Calculated properties

We ran r2SCAN + spin-orbit coupling on electrons in HgCdSe2 in Cm (remark: The undoped crystal's own electrons and holes change the coefficient by 10 μV/K or more up to 10¹⁸ per cm³ at 600 K and up to 10¹⁹ at 900 K, and the second set's often at heavier doping and lower temperature too. Those values hang on the gap, and on giving electrons and holes the same relaxation time. r2SCAN usually makes a gap too narrow. HSE06 gives these bands a gap of 0.54 eV) and found that its Seebeck coefficient at 600 K and a carrier concentration of 1e+18 cm⁻³ is -107 μV K⁻¹ and its Seebeck coefficient at 600 K and a carrier concentration of 1e+19 cm⁻³ is -79 μV K⁻¹.
When Ba4AgAuO6 in Cmcm (at 10 GPa) is calculated with HSE, the calculated electronic band gap is 2.83 eV.
We ran SevenNet-l3i5 (machine-learned potential) on TiCu3Ga4 in P4/mmm and found that its Hill-averaged shear modulus GH is 19.23 GPa, its E_VRH is 54.54 GPa, its C11 is 132.7 GPa, its C12 is 103.3 GPa, its C13 is 95.35 GPa and its C33 is 142.2 GPa.
We ran r²SCAN on SrCaZrPbO6 in R3 (remark: without LO-TO splitting) and found that its highest phonon wavenumber at q = 0 (without LO–TO splitting) is 710 1/cm.
We ran r2SCAN+U on Ca2La8Cr5Ti5O30 in P-1 and found that its electron DOS effective mass is 1.3 mₑ, its effective density of states for electrons at T = 300 K is 3.5e+19 cm^-3, its E(next same-spin CB) − E(lowest CB) is 0.11 eV, its opposite-spin CB edge relative to the overall CB minimum is 0.31 eV, its effective mass of a hole (m*h) is 6.0 mₑ and its hole DOS effective mass is 5.0 mₑ.
We ran rMS-RPBEl on Fe2TeSeS2 in Pm and found that its average DOS within approximately ±0.2 eV of the Fermi level is 0.105 states/eV per atom.
When Na2CoF4 in Pbam is calculated with r2SCAN+U, the average net Bader charge per Na atom is 0.90 e, the average net Bader charge per Co atom is 1.52 e and the average net Bader charge per F atom is -0.83 e.
We ran rVV10 on a sheet of NbSiSe in P4/nmm (2 layers) and found that its electron work function is 4.69 eV.
We ran HSE on an O vacancy (VO) in Sr2SnO4 in Cmce (8f site at (0, 0.16, 0.05)) (remark: further charges may be stable) and found that its (0/2+) thermodynamic transition level above the valence band edge is 3.06 eV and its (0/2+) thermodynamic transition level below the conduction band edge is 1.54 eV.
We ran r²SCAN on Ba3InGe in Fmmm and found that its N_5d(EF) of Ba in states/(eV·Ba atom) is 0.44, its N_5s(EF) of In in states/(eV·In atom) is 0.011, its N_5p(EF) of In in states/(eV·In atom) is 0.75, its N_4s(EF) of Ge in states/(eV·Ge atom) is 0.014 and its N_4p(EF) of Ge in states/(eV·Ge atom) is 0.54.
When SmB6O8[B(OH)3](OH)5 in P-1 is calculated with r2SCAN+rVV10, the in-plane electron effective mass is 4.3 mₑ, the electron DOS effective mass is 2.8 mₑ, the effective density of states for electrons at T = 300 K is 1.2e+20 cm^-3, the energy difference between the first and second conduction bands is 0.04 eV, the effective mass of a hole (m*h) is 10 mₑ and the in-plane hole mass is 6.7 mₑ.
We ran r2SCAN+U+rVV10 on RbZn2MnCl8 in P-1 and found that its site-projected magnetic moment of Mn is 3.86 μ_B.